Simulation summary

According to PW91, HfZrO4 [Pc] has a unit cell volume of 137.9 Å³ and a number of atoms in the cell of 12.